Formula; Symmetry; Functional; Remark; ΔHf [eV per atom]; measured
AlBrMgTe2; P3m1; r2SCAN+rVV10; -; -0.94; -
CaIrNa; F-43m; DFT (r2SCAN); -; 0.28; -
KLaTe2; R-3m; r2SCAN+rVV10; -; -1.75; -
lead fluoride (PbF2); P4/nmm; r2SCAN+rVV10; -; -2.57; PbF2 (phase not stated): formation enthalpy -664 kJ/mol (298 K)
BiPtSe; P213; DFT (r2SCAN); -; -0.39; -
Cl2FeI4Th; C2/m; r2SCAN+U; -; -1.32; -
AsScTe; P4/nmm; r2SCAN+rVV10; -; -1.12; -
CuIn3Sc4; Im-3m; DFT-PBE; -; -0.36; -
CaHMnN; P4/nmm; r2SCAN+rVV10; -; -0.70; -
BrIn2Te; R-3m; DFT (r2SCAN); -; -0.47; -
Ga2La2Y; P4/mbm; DFT-PBEsol; -; -0.50; -
La5Pb3I; P63/mcm; DFT (r2SCAN); -; -0.96; -
As2K2Pd; Cmcm; DFT (r2SCAN); -; -0.46; -
UAl3Si; Cmmm; DFT (r2SCAN); -; -0.21; -
ZnTe; R3m; DFT (LDA); -; -0.42; ZnTe (F-43m): formation enthalpy -30 kcal/mol (298 K)
CaCu2O4Sr; Amm2; rev-vdW-DF2; -; -1.89; -
EuCo2Ga3; Cmcm; DFT-PBE; -; -0.40; -
rubidium periodate (RbIO4); I41/a; DFT (r2SCAN); -; -0.75; -
H4N2O3; Cmm2; optB86b-vdW; -; -0.54; H4N2O3 (solid, Pmmn): formation enthalpy -365.6 kJ/mol (298 K)
scandium monogermanide (ScGe); Cmcm; DFT (r2SCAN); -; -0.90; -
CuFSeSr; P4/nmm; r2SCAN+rVV10; -; -2.28; -
beryllium molybdate (BeMoO4); P63mc; DFT (r2SCAN); -; -2.36; -
LaOPTc; P4/nmm; DFT (r2SCAN); -; -2.12; -
ThCr2Si2-type Ir2Si2Y; -; MACE-MPA-0 (machine-learned potential); -; -1.09; -
ordered Mg0.5Zn0.5Li3; P4/mmm; PET-OMAD-S (machine-learned potential); -; -0.05; -
bismuth chloride (BiCl3); Immm; r2SCAN+D4; -; -1.17; BiCl3 (phase not stated): formation enthalpy -379.1 kJ/mol (298 K)
CoGeLa2; Pmmn; DFT (r2SCAN); -; -0.44; -
Bi2PbS4; R-3m; r2SCAN+rVV10; -; -0.49; -
ScMn6GaSn5; P-6m2; DFT (r2SCAN); -; -0.18; -
F2H2MgSr; Cmc21; r2SCAN+rVV10; -; -2.27; -
Fe2Pd3Pt3; Fmm2; DFT (r2SCAN); doubtful: it includes the strain energy of another functional's geometry; -0.22; -
NiP4; P21/c; DFT (r2SCAN); -; -0.22; -